Computed values

Q: What does r2SCAN give for HfNb₂Ge (hafnium niobium germanide) [Cmcm, orthorhombic]?
A: The unit cell volume is 291.8 Å³ and the number of formula units Z is 4.

Q: What does r²SCAN+D4 give for ordered In₀.₂Ga₀.₈P [I4̄m2, tetragonal]?
A: The unit cell volume is 420.9 Å³, the number of atoms in the cell is 20 and the volume per atom is 21.05 Å³.

Task: estimate the r2SCAN result for YZr₂Pd₉ intermetallic [P4/mmm, tetragonal].
Answer: volume of the conventional unit cell (12 atoms) 196.1 Å³

Task: estimate the r2SCAN result for Ge5S4Te [R-3m].
Answer: volume of the unit cell (hexagonal axes, 30 atoms) 628.9 Å³

Task: estimate the r2SCAN result for Nb₂Ru intermetallic [P3̄m1, trigonal].
Answer: cell volume 98.10 Å³, number of formula units Z 2 and volume per atom 16.35 Å³

Task: estimate the PET-OMat-S (machine-learned potential) result for Sc₃Se₂S₂ [C2/m, monoclinic].
Answer: unit cell volume (14 atoms) 314.2 Å³ and volume per atom 22.45 Å³

Task: estimate the vdW-DF3-opt2 result for CuSnGe2O6 [R3].
Answer: cell volume (hexagonal axes) 350.3 Å³, number of atoms in the cell 30 and volume per atom 11.68 Å³

Q: What does r²SCAN+D4 give for Eu₂O₆S [C2/c, monoclinic]?
A: The cell volume is 443.9 Å³ and the number of atoms in the cell is 36.

Q: What does PET-OMat-S (machine-learned potential) give for SiC₃ [Imm2, orthorhombic]?
A: The unit cell volume (Z = 4) is 130.4 Å³.

Task: estimate the r²SCAN+D3(BJ) result for ZrSHCl [R3m].
Answer: unit cell volume (hexagonal axes, 12 atoms) 202.5 Å³

Task: estimate the MACE-MPA-0 (machine-learned potential) result for CoNi intermetallic [R3̄m, rhombohedral].
Answer: unit cell volume (hexagonal axes) 65.77 Å³ and number of formula units Z 3

Task: estimate the PBE result for Ge3SiO8 [P2/m].
Answer: cell volume 111.7 Å³ and number of formula units Z 1